{"formula": "orthorhombic F1 Ga1 In2 O4", "sg": "Pnma", "xc": "DFT-r2SCAN", "net moment [μB/formula unit]": 0.00}
{"formula": "orthorhombic Ni1 O2 Sr1", "sg": "Pnma", "xc": "DFT-r2SCAN", "magnetic moment [μB/formula unit]": 0.00}
{"formula": "cubic Ba1 Cu3 S3", "sg": "Pm-3n", "xc": "r2SCAN+rVV10", "net moment [μB per formula unit]": 0.00}
{"formula": "tetragonal Co2 Ni2 Zn1", "sg": "I4/mmm", "xc": "DFT-r2SCAN", "total magnetic moment per formula unit [μB]": 0.00}
{"formula": "double perovskite Ba2MnWO6", "sg": "Fm-3m", "xc": "r2SCAN+U", "total spin moment [μB/formula unit]": 0.00}
{"formula": "hexagonal Mn1 N4 Sc2 Si1", "sg": "P-6m2", "xc": "DFT (LDA)", "remark": "another spin order may be lower", "net moment [μB per formula unit]": 4.40}
{"formula": "hexagonal Hf1 Te2", "sg": "P63mc", "xc": "r2SCAN+rVV10", "net moment [μB/formula unit]": 0.00}
{"formula": "IrRh2Co4", "sg": "Imm2", "xc": "DFT-PBEsol", "remark": "another spin order may be lower", "total magnetic moment [μB per formula unit]": 6.60}
{"formula": "hexagonal Cu2 Eu2 Ge1 Si1", "sg": "P-6m2", "xc": "DFT-r2SCAN", "remark": "another spin order may be lower", "magnetic moment per formula unit [μB]": 13.25}
{"formula": "Sc2CoPdGa4", "sg": "Amm2", "xc": "DFT-r2SCAN", "total spin moment [μB per formula unit]": 0.00}
{"formula": "cubic Bi1 Cu3 Ni4 O12", "sg": "Im-3", "xc": "DFT-r2SCAN", "magnetic moment [μB per formula unit]": 4.0}
{"formula": "AgCoF5", "sg": "C2/c", "xc": "r2SCAN+U", "net moment [μB per formula unit]": 0.00}
{"formula": "triclinic La1 Nb1 O6 Pt1", "sg": "P-1", "xc": "DFT-HSE06", "magnetic moment [μB/formula unit]": 0.00}
{"formula": "CuSn2As3", "sg": "Cc", "xc": "DFT-r2SCAN", "total spin moment per formula unit [μB]": 0.00}
{"formula": "orthorhombic Li1 Mg5 Ni2 O8", "sg": "Immm", "xc": "r2SCAN+U", "net moment per formula unit [μB]": 3.00}
{"formula": "LuBiTe3", "sg": "R3m", "xc": "r2SCAN+rVV10", "net magnetic moment [μB per formula unit]": 0.00}